Calculated properties

MgBe13 intermetallic [Fm-3c]
functional: r2SCAN
Be–Be nearest-neighbor distance: 2.12 angstrom
minimum magnesium–beryllium bond distance d_min: 2.97 angstrom

scandium chromium vanadium oxide (ScCrV2O6) [P1]
functional: r2SCAN+U
minimum vanadium–oxygen bond distance d_min: 1.93 angstrom
minimum chromium–oxygen bond distance d_min: 1.99 angstrom
minimum scandium–oxygen bond distance d_min: 2.03 angstrom

C16H22Ce2O14P4 [P-1]
functional: r2SCAN+rVV10
minimum hydrogen–oxygen bond distance d_min: 0.97 angstrom
minimum hydrogen–carbon bond distance d_min: 1.08 angstrom
C–C nearest-neighbor distance: 1.39 angstrom
minimum phosphorus–oxygen bond distance d_min: 1.51 angstrom
minimum cerium–oxygen bond distance d_min: 2.32 angstrom

YSc3Al8 intermetallic [P3m1]
functional: r2SCAN
Al–Al nearest-neighbor distance: 2.63 angstrom
minimum scandium–aluminum bond distance d_min: 3.13 angstrom
minimum yttrium–aluminum bond distance d_min: 3.16 angstrom

Rh2VGa intermetallic [Pmmn]
functional: r2SCAN
minimum rhodium–vanadium bond distance d_min: 2.54 angstrom
minimum rhodium–gallium bond distance d_min: 2.62 angstrom

rubidium lithium silver fluoride (Rb2LiAg3F12) [R-3]
functional: r2SCAN
minimum silver–fluorine bond distance d_min: 1.92 angstrom
minimum lithium–fluorine bond distance d_min: 2.02 angstrom
minimum rubidium–fluorine bond distance d_min: 2.87 angstrom

K2MgMo2O8·2H2O [P-1]
functional: r2SCAN
minimum oxygen–hydrogen bond distance d_min: 0.98 angstrom
minimum molybdenum–oxygen bond distance d_min: 1.74 angstrom
minimum magnesium–oxygen bond distance d_min: 2.09 angstrom
minimum potassium–oxygen bond distance d_min: 2.67 angstrom

CsH5P2O6 [C2/c]
functional: r2SCAN
minimum hydrogen–oxygen bond distance d_min: 1.02 angstrom
minimum hydrogen–phosphorus bond distance d_min: 1.40 angstrom
minimum phosphorus–oxygen bond distance d_min: 1.50 angstrom
minimum cesium–oxygen bond distance d_min: 3.13 angstrom

ScTiSnC [P-3m1]
functional: r2SCAN
minimum titanium–carbon bond distance d_min: 2.18 angstrom
minimum scandium–carbon bond distance d_min: 2.25 angstrom
minimum titanium–tin bond distance d_min: 2.97 angstrom

Ca3AlAs3 [Cmce]
functional: r2SCAN+rVV10
minimum aluminum–arsenic bond distance d_min: 2.44 angstrom
minimum calcium–arsenic bond distance d_min: 2.93 angstrom

potassium thallium plutonium fluoride (K2TlPuF6) [P21/c]
functional: r2SCAN+U
minimum plutonium–fluorine bond distance d_min: 2.27 angstrom
minimum potassium–fluorine bond distance d_min: 2.62 angstrom
minimum thallium–fluorine bond distance d_min: 2.66 angstrom

Mg8RhIn2 intermetallic [Immm]
functional: r2SCAN
minimum magnesium–rhodium bond distance d_min: 2.60 angstrom
minimum magnesium–indium bond distance d_min: 2.97 angstrom
Mg–Mg nearest-neighbor distance: 2.99 angstrom

Y6Pd5Pt [Cmmm]
functional: r2SCAN
minimum yttrium–palladium bond distance d_min: 3.00 angstrom
minimum yttrium–platinum bond distance d_min: 3.01 angstrom

ScHf3Al8 intermetallic [R3m]
functional: r2SCAN
Al–Al nearest-neighbor distance: 2.63 angstrom
minimum hafnium–aluminum bond distance d_min: 3.07 angstrom
minimum scandium–aluminum bond distance d_min: 3.09 angstrom

SrCeAuTeSe2 [C2/m]
functional: r2SCAN+rVV10
minimum gold–selenium bond distance d_min: 2.58 angstrom
minimum gold–tellurium bond distance d_min: 2.77 angstrom
minimum cerium–selenium bond distance d_min: 3.00 angstrom
minimum strontium–selenium bond distance d_min: 3.20 angstrom

CaRu4Ge6 [I-42m]
functional: r2SCAN
minimum ruthenium–germanium bond distance d_min: 2.37 angstrom
minimum calcium–ruthenium bond distance d_min: 3.13 angstrom